## Ca2Pd3AgGe4 [P-4m2]
r2SCAN results
energy above hull: 61 meV/atom
cohesive energy: 4.06 eV/atom
states at Fermi level: 0.44 per eV per atom
unenhanced Sommerfeld coefficient: 10.4 mJ/(mol K²)
density: 6.90 g/cm³

## MoSi4C5 [R3m]
PBEsol+DMFT results
electronic heat capacity coefficient γ: 3.10 mJ/(mol K²)

## BiAlIrO6 [P-31c]
r2SCAN results
vibrational entropy (50 K): 16.2 J/(mol K)
vibrational entropy (100 K): 48.6 J/(mol K)
vibrational entropy (200 K): 115.2 J/(mol K)
vibrational entropy (298 K): 174.6 J/(mol K)
vibrational entropy (600 K): 306.9 J/(mol K)
vibrational entropy (1000 K): 415.8 J/(mol K)

## HgRa2F8 [Immm]
r2SCAN results
energy above hull: 15 meV/atom
cohesive energy: 3.66 eV/atom
states at Fermi level: 0.58 per eV per atom
unenhanced Sommerfeld coefficient: 15.2 mJ/(mol K²)
density: 7.42 g/cm³
formation energy with spin-orbit coupling: -2.723 eV/atom

## AlInSe3 [R3c]
r2SCAN results
lowest optical phonon at the zone centre (negative if imaginary): 69.13 cm⁻¹
mean linear thermal expansion coefficient at 300 K: 11.18 10⁻⁶/K
mean Grüneisen parameter at 300 K: 1.417
heat capacity at constant pressure at 300 K: 119.80 J/(mol K)
entropy at 298.15 K: 176.10 J/(mol K)

## Hf2VS2Se4 [P-3m1], -0.8% uniaxial strain along [0001]
PBEsol+DMFT results
electronic heat capacity coefficient γ: 30.213 mJ/(mol K²)

## Pd2Ni2Ti2ZrAs4 [Pm]
r2SCAN results
energy above hull: 16 meV/atom
cohesive energy: 4.81 eV/atom
states at Fermi level: 0.15 per eV per atom
unenhanced Sommerfeld coefficient: 4.0 mJ/(mol K²)
density: 7.62 g/cm³

## Rh5ScCa2B2 [P4/mbm]
r2SCAN results
energy above hull: 36 meV/atom
cohesive energy: 5.45 eV/atom
states at Fermi level: 0.36 per eV per atom
unenhanced Sommerfeld coefficient: 8.4 mJ/(mol K²)
density: 7.50 g/cm³

## RbMoSeO6 [P312], +1% uniaxial strain along [11-20]
PBEsol+DMFT results
electronic heat capacity coefficient γ: 5.283 mJ/(mol K²)

## Zn6Ag12Mg [R-3]
r2SCAN results
energy above hull: 20 meV/atom
cohesive energy: 2.41 eV/atom
states at Fermi level: 0.26 per eV per atom
unenhanced Sommerfeld coefficient: 11.8 mJ/(mol K²)
density: 9.19 g/cm³

## Mo6WNb2 [C2/m], (001) slab, thickness t = 9.8 Å
PBEsol+DMFT results
electronic heat capacity coefficient γ: 18.864 mJ/(mol K²)

## Zr6FeGa2 [P-62m]
r2SCAN results
energy above hull: 40 meV/atom
cohesive energy: 5.29 eV/atom
states at Fermi level: 0.96 per eV per atom
unenhanced Sommerfeld coefficient: 20.34 mJ/(mol K²)
density: 6.89 g/cm³

## trimanganese carbide (Mn3C) [Pnma]
r2SCAN results
energy above hull: 98 meV/atom
cohesive energy: 4.30 eV/atom
states at Fermi level: 0.54 per eV per atom
unenhanced Sommerfeld coefficient: 5.08 mJ/(mol K²)
density: 6.84 g/cm³
lab value: density 7.53 g/cm³ (X-ray)

## ZnAg14Sb [Amm2]
r2SCAN results
energy above hull: 39 meV/atom
cohesive energy: 2.74 eV/atom
states at Fermi level: 0.24 per eV per atom
unenhanced Sommerfeld coefficient: 9.1 mJ/(mol K²)
density: 9.99 g/cm³
formation energy with spin-orbit coupling: 0.027 eV/atom

## ruthenium(III) iodide (RuI3) [R-3]
PBEsol+DMFT results
electronic heat capacity coefficient γ: 22.380 mJ/(mol K²)

## AlGa2Ag3Se6 [I-4]
r2SCAN results
isochoric heat capacity (50 K): 121 J/(mol K)
isochoric heat capacity (100 K): 205 J/(mol K)
isochoric heat capacity (200 K): 265 J/(mol K)
isochoric heat capacity (298 K): 283 J/(mol K)
isochoric heat capacity (600 K): 295 J/(mol K)
isochoric heat capacity (1000 K): 298 J/(mol K)